Calculated properties

## Sc₂MgFeC [P4/mmm, #123]
DFT (r2SCAN) results
R(450 nm): 46 %
R(550 nm): 44 %
R(633 nm): 49 %
R(650 nm): 48 %

## Rb5UO5 [C2/m]
r²SCAN+U results
R(450 nm): 6 %
R(550 nm): 8 %
R(633 nm): 6 %
R(650 nm): 6 %

## Ba₂PtZn₇ [P-4m2, #115]
DFT (r2SCAN) results
R(450 nm): 60 %
R(550 nm): 62 %
R(633 nm): 66 %
R(650 nm): 68 %

## BaCaBi [P4/nmm]
r²SCAN+rVV10 results
R(450 nm): 39 %
R(550 nm): 34 %
R(633 nm): 30 %
R(650 nm): 30 %

## AgAu₆In [Amm2, #38]
DFT (r2SCAN) results
R(450 nm): 53 %
R(550 nm): 70 %
R(633 nm): 78 %
R(650 nm): 79 %

## Ti5Ru [P63/mmc]
DFT (r2SCAN) results
R(450 nm): 51 %
R(550 nm): 52 %
R(633 nm): 56 %
R(650 nm): 57 %

## Ba₄Cu₃Ga [Pmm2, #25]
DFT (r2SCAN) results
R(450 nm): 40 %
R(550 nm): 55 %
R(633 nm): 58 %
R(650 nm): 58 %

## Nb2WSi6 [C222]
DFT (r2SCAN) results
R(450 nm): 53 %
R(550 nm): 53 %
R(633 nm): 52 %
R(650 nm): 52 %

## BaInGe [P3m1, #156]
DFT (r2SCAN) results
R(450 nm): 42 %
R(550 nm): 39 %
R(633 nm): 45 %
R(650 nm): 45 %

## Sc₆PTe₃S₂ [C2/m, #12]
DFT (r2SCAN) results
R(450 nm): 25 %
R(550 nm): 35 %
R(633 nm): 42 %
R(650 nm): 41 %

## La₂RhPdAu [P2₁/m, #11]
DFT (r2SCAN) results
R(450 nm): 47 %
R(550 nm): 49 %
R(633 nm): 49 %
R(650 nm): 49 %

## Ta₃C [Pmmn, #59]
DFT (r2SCAN) results
R(450 nm): 52 %
R(550 nm): 52 %
R(633 nm): 53 %
R(650 nm): 53 %

## LaPtAl4Ge2 [R-3m]
DFT (r2SCAN) results
R(450 nm): 48 %
R(550 nm): 51 %
R(633 nm): 54 %
R(650 nm): 53 %

## HfNbZn₂ [P4/mmm, #123]
DFT (r2SCAN) results
R(450 nm): 48 %
R(550 nm): 46 %
R(633 nm): 46 %
R(650 nm): 47 %

## V₂CoNi [P4/mmm, #123]
DFT (r2SCAN) results
R(450 nm): 59 %
R(550 nm): 62 %
R(633 nm): 61 %
R(650 nm): 61 %

## HfRhPdGa [F-43m]
DFT (r2SCAN) results
R(450 nm): 44 %
R(550 nm): 35 %
R(633 nm): 34 %
R(650 nm): 35 %

## TiRhAu₂ [P4/nmm, #129]
DFT (r2SCAN) results
R(450 nm): 62 %
R(550 nm): 55 %
R(633 nm): 54 %
R(650 nm): 53 %

## HfZr₂Ni₂AuZn₃ [Amm2, #38]
DFT (r2SCAN) results
R(450 nm): 56 %
R(550 nm): 60 %
R(633 nm): 59 %
R(650 nm): 57 %

## Ba₃GaAlSi₂ [Imm2, #44]
DFT (r2SCAN) results
R(450 nm): 44 %
R(550 nm): 40 %
R(633 nm): 40 %
R(650 nm): 41 %

## Rh₂Pt₄Sb [C2/m, #12]
DFT (r2SCAN) results
R(450 nm): 64 %
R(550 nm): 69 %
R(633 nm): 69 %
R(650 nm): 69 %

## Y₃Zr₂Zn₃ [Immm, #71]
DFT (r2SCAN) results
R(450 nm): 52 %
R(550 nm): 52 %
R(633 nm): 52 %
R(650 nm): 51 %

## Zr2SeS2 [C2/m]
DFT (r2SCAN) results
R(450 nm): 22 %
R(550 nm): 23 %
R(633 nm): 40 %
R(650 nm): 43 %

## Sr₂Rh₃Ir₂B₄ [Fmmm, #69]
DFT (r2SCAN) results
R(450 nm): 43 %
R(550 nm): 48 %
R(633 nm): 51 %
R(650 nm): 51 %

## Sr₄PtAsO [I4mm, #107]
r²SCAN+rVV10 results
R(450 nm): 36 %
R(550 nm): 25 %
R(633 nm): 32 %
R(650 nm): 30 %